First-principles data

| Crystal | Symmetry | Case | experiment | Method | Remark | Result |
|---|---|---|---|---|---|---|
| Cu8Zn3 | C2/m | - | - | r²SCAN | - | optical reflectivity R at 450 nm 45 %; optical reflectivity R at 550 nm 80 %; optical reflectivity R at 633 nm 94 %; optical reflectivity R at 650 nm 95 % |
| double perovskite In2MnNiO6(111) surface | - | top layer 3 O, then O | - | r2SCAN+U | - | magnetic moment within the atomic spheres of the uppermost Ni atoms 1.63 μ_B; magnetic moment within the atomic spheres of the uppermost Mn atoms 2.60 μ_B |
| BaCaMgSb2 | Cmc21 | negative charge carriers (e⁻) | - | HSE06 with spin–orbit coupling | - | Seebeck coefficient at 900 K and a carrier concentration of 1e+18 cm⁻³ -340 μV K⁻¹; Seebeck coefficient at 900 K and a carrier concentration of 1e+19 cm⁻³ -326 μV K⁻¹; Seebeck coefficient at 900 K and a carrier concentration of 1e+20 cm⁻³ -154 μV K⁻¹ |
| RaAmO3 | R-3c | - | - | r²SCAN | - | ab-plane effective electron mass 3.1 mₑ; electron effective mass along [001] 3.1 mₑ |
| Fe3Ni2O24P6Sn | R3 | - | - | r2SCAN+U | - | shear modulus of elasticity 53.4 GPa; elastic modulus (E) 141 GPa; Poisson coefficient 0.32; density 3.71 g cm⁻³; bulk modulus 129 GPa; universal elastic anisotropy index 0.16 |
| RaLaCuS3 | Cmcm | - | - | r2SCAN with spin–orbit coupling | - | r2SCAN Eg w/ SOC 1.66 eV |
| As3PRh4Zr4 | P-43m | - | - | TASK | - | orientationally averaged effective hole mass (harmonic average) 0.302 mₑ |
| O7P2Rb2Sr | C2/c | negative charge carriers (e⁻) | - | r2SCAN with spin–orbit coupling | - | Seebeck coefficient at 600 K and a carrier concentration of 1e+18 cm⁻³ -492 μV K⁻¹; Seebeck coefficient at 600 K and a carrier concentration of 1e+19 cm⁻³ -297 μV K⁻¹; Seebeck coefficient at 600 K and a carrier concentration of 1e+20 cm⁻³ -122 μV K⁻¹ |
| orthorhombic CaO3Zr | - | - | refractive index 2.06 (orthorhombic perovskite, at 589 nm, greatest principal value) | HSE06 | - | ε∞ 4.01; index of refraction 2.00; birefringence δ 0.017; reflectance in the transparent region below the gap 0.111; αe 7.71 Å³ per formula unit |
| KLiTe2Zn | I-4m2 | - | - | PBEsol | - | lowest optical phonon frequency at Γ (imaginary shown as negative) 69.60 cm^-1; mean clamped-ion dielectric constant 6.399; directionally averaged long-wavelength refractive index 2.530 |
| AuGaMn2 | P4/mmm | - | - | r²SCAN | - | cell volume per atom 15 Å3/atom |
| VF3·2H2O | P21/c | - | - | r2SCAN+U+rVV10 | - | K/μ 1.37; longitudinal sound velocity 4.77 km s⁻¹; transverse elastic wave velocity vt 2.90 km s⁻¹; vm 3.21 km s⁻¹; Debye temperature θD 459 K; minimal lattice thermal conductivity (k_min) 1.4 W/m-K |
| MgMo4Rh5 | P4/mmm | - | - | r²SCAN | - | density of states at the Fermi energy 0.53 per eV per atom |
| Y6SbTe3S2 | C2/m | - | - | r2SCAN+rVV10 | - | elastic constant C46 25.1 GPa |
| C17H15BrO3 | P-1 | - | - | HSE06 | - | calculated Eg^dir 2.57 eV; calculated fundamental gap including spin–orbit effects 2.55 eV |
| AsBiCa2Cd | Cmc21 | - | - | N12 | - | cell volume per atom 27 Å3/atom |
| Ba2Pt4Sb3Sr | P-4m2 | - | - | r2SCAN+rVV10 | - | Sb 5p orbital occupancy per atom 3.8; occupied Sb 5p band center relative to the Fermi level -3.56 eV |
| CuAg3V4O12 | Immm | -1.5% biaxial strain in the (001) plane | - | PBEsol | - | unit-cell parameter a 7.228 Å; cell parameter along the b axis 7.229 Å; lattice parameter c 7.504 Å; density 6.631 g cm⁻³; mean nearest-neighbour (NN) spacing 1.952 Å; minimum distance from Cu to its nearest neighbors 1.975 Å |
| B2 HoMg (100)/chalcopyrite AgAlTe2 (101) stack | - | - | - | r2SCAN+rVV10 with HSE06 band edges | this method failed a lab check: a barrier's change between two metals on one substrate; 4f levels left out | barrier height ΦBn 0.483 eV; barrier height ΦBp 1.48 eV |
| AcRbS4Sn | P21/m | - | - | r2SCAN+rVV10 | - | E(VB) − E(VB−1) 0.22 eV |
| C8H7ClO2Ru | P21/c | - | - | r2SCAN+rVV10 | - | Ru 4d orbital occupancy per atom 6.8; centre of gravity of the occupied Ru 4d states with respect to the top of the valence band -2.52 eV; H 1s orbital occupancy per atom 0.6; centre of gravity of the occupied H 1s states with respect to the top of the valence band -5.74 eV; C 2p orbital occupancy per atom 2.7; centre of gravity of the occupied C 2p states with respect to the top of the valence band -5.14 eV |
| Mg2Ti | P-3m1 | - | - | r²SCAN | - | bulk elastic modulus 58 GPa |
| Au2Ga5Sr | Immm | - | - | r²SCAN | - | interband ε2 at 3 eV 13; interband ε2 at 5 eV 4.2 |
| ordered Mg0.2Zn0.8Ni | P4/mmm | - | - | r²SCAN | - | free-carrier plasma energy without interband screening 5.63 eV; minimum Drude plasma frequency over polarization directions 5.46 eV; first (lowest) plasmon energy 14.23 eV; plasmonic figure of merit −ε′/ε″ at 633 nm 0.59; total solar absorptance of an opaque surface 37 %; VLT (10 nm film) 36 % |